First-principles data

Crystal	Symmetry	Theory	Result
MgZn2S3	P63mc	r2SCAN	unit cell volume 247.2 Å³; number of atoms in the cell 12; volume per atom 20.60 Å³
stannite-type Cu₂CdSnTe₄	-	r2SCAN	unit cell volume (Z = 2) 484.1 Å³
orthorhombic Mg₂Sc₂O₅	Pbam	r2SCAN	unit cell volume (Z = 4) 373.3 Å³
tetragonal Pt₅InP	P4/mmm	PBEsol	conventional cell volume (Z = 1) 108.7 Å³
Hf2Zr2MoWIr2	P-4m2	r2SCAN-L	conventional cell volume 143.1 Å³; number of formula units Z 1; volume per atom 17.89 Å³
rock-salt lead monotelluride	Fm3̄m	LDA	volume of the unit cell 256.4 Å³; number of formula units Z 4
RbCdCO3H	P-6m2	SevenNet-0+D3(BJ) (machine-learned potential)	unit-cell volume 104.6 Å³; number of atoms in the cell 7
marcasite iron ditelluride	Pnnm	LAK	unit cell volume (6 atoms) 166.7 Å³
triclinic C₃H₁₉NNa₂O₁₂P₂	P1̄	r2SCAN+rVV10	unit cell volume 637.3 Å³; number of atoms in the cell 78
monoclinic SnMoS₄	Pm	optB88-vdW	conventional cell volume (Z = 1) 129.6 Å³
AgMg2	P63/mmc	PET-OMAD-S (machine-learned potential)	volume of the unit cell 242.2 Å³; number of atoms in the cell 12
monoclinic Pb₂Sn₂SeSTe₂	P2/m	SCAN	volume of the unit cell (8 atoms) 238.5 Å³